First-principles data

[r2SCAN meta-GGA] Cu2SbTe in P21/c, #14: net magnetic moment = 0.00 μB per formula unit
[r²SCAN+rVV10] Tl2BiInO4 in P2/c, #13: net magnetic moment = 0.00 μB per formula unit
[r2SCAN meta-GGA] V8Ga2P in C2/m, #12: net magnetic moment = 0.00 μB per formula unit
[r2SCAN meta-GGA] Pd2Co3Ni2 in R3m (remark: another spin order may be lower): net magnetic moment = 7.81 μB per formula unit